tetragonal B2 Ni9 Si4 [No. 121], H at an interstitial site by DFT (r2SCAN) -> binding energy of an extra hydrogen atom to the host lattice -0.76 eV, relaxation volume Ω_rel of an interstitial hydrogen atom 2.9 Å³, change in the cell's net magnetic moment due to a single hydrogen interstitial 0.00 μ_B